{"formula": "Gd2Ru2O7 (gadolinium ruthenate)", "sg": "No. 227", "xc": "r²SCAN", "remark": "the magnetic order is undecided", "total spin moment [μB per formula unit]": 0.00}
{"formula": "KNaLa2O4", "sg": "No. 51", "xc": "r²SCAN", "total spin moment [μB per formula unit]": 0.00}
{"formula": "Cs3Sc8Th3S16", "sg": "No. 166", "xc": "GGA-PBEsol", "total spin moment [μB per formula unit]": 0.00}
{"formula": "NaBa2Fe2N3", "sg": "C2/c", "xc": "MVS", "total spin moment [μB per formula unit]": 0.00}